First-principles data

r²SCAN predicts that hexagonal Ca2Ir12Si7 in #174 has a free-carrier plasma frequency of 1.54 eV, a r.m.s. Fermi speed of 2.28 ×10⁵ m/s, a product of electrical resistivity ρ and carrier mean free path λ of 52.7 ×10⁻¹⁶ Ω m², an ωp,min of 1.00 eV, a maximum plasma frequency of 2.26 eV and a resistivity–mean free path product along the best axis of 24.4 ×10⁻¹⁶ Ω m².

r²SCAN gives orthorhombic Sc4RhPd2 in #65 a bulk resistivity times mean free path along the axis where the product is largest of 26.4 ×10⁻¹⁶ Ω m².

r2SCAN+rVV10 gives monoclinic PaPuBr6 in #12 a calculated E_gap of 0.00 eV.

PBEsol gives rhombohedral MgLaLuSiO6 in #146 an average volume per atom of 10.6 Å³/atom.

r²SCAN predicts that orthorhombic Cr5Si in #65 has a ΔEf of -0.06 eV/atom.

r²SCAN predicts that the (10-11) facet of hexagonal Y10NiAl3 in #194 (outermost layer 2 Y, subsurface 2 Y and 3 Y and, on the other side, outermost layer Y, subsurface 2 Al) has an averaged surface energy E_surf of 1.17 J/m² and a mean tensile surface stress τ (in-plane average) of 1.0 N/m.

r2SCAN+rVV10 gives orthorhombic SrY2Te4 in #63 a closest Y–Te contact distance of 2.99 Å and a closest Sr–Te contact distance of 3.25 Å.

r2SCAN+rVV10 gives tetragonal ZnBeS2 in #122 a ΔEf of -1.09 eV/atom.